FeAu2 (space group I4/mmm); DFT-r2SCAN; formation energy 0.05 eV per atom
zinc blende ScP; r2SCAN+rVV10; bulk modulus 69 GPa
B2SO6 (space group Ibam); DFT-r2SCAN; bulk over shear modulus 1.45; longitudinal sound speed 7.42 km/s; transverse sound speed 4.45 km/s; mean sound speed 4.92 km/s; Debye temperature 689 K; minimum lattice thermal conductivity 2.0 W/(m K)
monoclinic Cu2ZnSiSe2S2 (space group C2, monoclinic); DFT-r2SCAN; electron Frohlich coupling 0.288; electron polaron binding 9.8 meV; electron polaron mass 0.20 m_e; hole Frohlich coupling 0.599; hole polaron binding 20 meV; hole polaron mass 0.91 m_e
tetragonal BaMg2Pb2 (space group P4/nmm, tetragonal); DFT-r2SCAN; plasma frequency 4.29 eV; rms Fermi velocity 10.1 ×10⁵ m/s; resistivity times mean free path 30.8 ×10⁻¹⁶ Ω m²; lowest plasma frequency 0.74 eV; highest plasma frequency 5.22 eV; resistivity times mean free path along best axis 21.0 ×10⁻¹⁶ Ω m²
trigonal Mo3SeBr7 (space group P3m1, trigonal); DFT-HSE06; sizes of the largest moments within atomic spheres (Mo) 2.27 μB
Mg4AuSn3 (space group P4/mmm); DFT-r2SCAN; resistivity times mean free path along worst axis 15.7 ×10⁻¹⁶ Ω m²
tetragonal Pd2AuCu (space group P4/mmm, tetragonal); DFT-HSE06; lowest optical phonon at the zone centre (negative if imaginary) 111.2 cm⁻¹
monoclinic LaAl3O6 (space group C2/c, monoclinic); DFT-r2SCAN; distance to the next valence band 0.06 eV
trigonal Zr2Sn2PtS10 (space group P-3m1, trigonal), P = 0.5 GPa; rVV10; lowest optical phonon at the zone centre (negative if imaginary) 17.00 cm⁻¹
diamond cubic Si, zinc-carbon pair (ZnSi–CSi); DFT-r2SCAN; binding energy (positive if they attract) (C_Si(0) + Zn_Si(0) → C_Si–Zn_Si(0)) 0.57 eV; binding energy (positive if they attract) (C_Si(0) + Zn_Si(-1) → C_Si–Zn_Si(-1)) 0.59 eV; binding energy (positive if they attract) (C_Si(0) + Zn_Si(-2) → C_Si–Zn_Si(-2)) 0.57 eV
1T-SnSe2 (space group P-3m1, trigonal), temperature: 300, bands: hse06, carriers: electrons, doping: 19; perturbation theory (r2SCAN); electronic permittivity, as AMSET was given it 9.2
tetragonal ordered Li3Mg0.2Cd0.8 (space group P4/mmm, tetragonal); DFT-r2SCAN; electrons per atom (filled shells, Cd 4d) 10; band centre from the Fermi level (filled shells, Cd 4d) -8.97 eV
cubic Cu2HfGa (space group Fm-3m, cubic); DFT-r2SCAN; reflectance (450 nm) 47 %; reflectance (550 nm) 48 %; reflectance (633 nm) 49 %; reflectance (650 nm) 48 %
tetragonal HgBeS2 (space group I-42d, tetragonal); AMSET (on r2SCAN's bands); mobility of electrons in the photodiode 77.5 cm²/(V s); mobility of holes in the photodiode 13.1 cm²/(V s)
tetragonal Mg2Be4CN2F2 (space group I4/mmm, tetragonal); DFT-r2SCAN; calculated band gap 0.00 eV
orthorhombic MnFe5 (space group Amm2, orthorhombic); DFT-r2SCAN; plasma frequency 6.22 eV; rms Fermi velocity 5.08 ×10⁵ m/s; resistivity times mean free path 8.61 ×10⁻¹⁶ Ω m²; lowest plasma frequency 5.91 eV; highest plasma frequency 6.59 eV; resistivity times mean free path along best axis 7.89 ×10⁻¹⁶ Ω m²
orthorhombic ordered Mg0.2Cd0.2Zn0.6Se (space group Imm2, orthorhombic); PET-MAD-S 1.6 (machine-learned potential); bulk modulus 55 GPa
SrPr2Se4 (space group I-42d); r2SCAN+rVV10; formation energy -2.28 eV per atom
cubic BAs, boron–arsenic divacancy (VB–VAs); DFT-r2SCAN (remark: v_As–v_B(-1) can rearrange into a lower defect; v_As–v_B can rearrange into a lower defect; v_As(0) can rearrange into a lower defect); binding energy (positive if they attract) (v_As(0) + v_B(-1) → v_As–v_B(-1)) 2.40 eV
monoclinic ordered K2Na0.5Li0.5BP2 (space group Cm, monoclinic), P = 3 GPa; DFT-HSE06; calculated band gap 2.54 eV
trigonal CdGa2HfO6 (space group P-3m1, trigonal); SevenNet-l3i5+D3(BJ) (machine-learned potential); lowest optical phonon at the zone centre (negative if imaginary) 67.08 cm⁻¹
cubic Ta4H3 (space group I-43d, cubic), (321) face; DFT-r2SCAN; surface energy 2.19 J/m²
cubic VCrMnRu (space group F-43m, cubic); DFT-r2SCAN (remark: metallic, and in good metals electrons carry most of the heat); bulk over shear modulus 1.70; longitudinal sound speed 6.06 km/s; transverse sound speed 3.48 km/s; mean sound speed 3.87 km/s; Debye temperature 484 K; minimum lattice thermal conductivity 1.3 W/(m K)